{"formula": "Cs₃MnH₅", "sg": "I4/mcm, #140", "xc": "DFT-r2SCAN", "formation energy [eV atom⁻¹]": -0.26}
{"formula": "Ba₄Pt₃Ag", "sg": "Pmm2, #25", "xc": "DFT-r2SCAN", "G [GPa]": 16.2, "Young's modulus [GPa]": 43.0, "ν": 0.32, "ρ_calc [g/cm3]": 8.34, "B [GPa]": 40.3, "universal anisotropy index (5G_V/G_R + K_V/K_R − 6)": 0.17}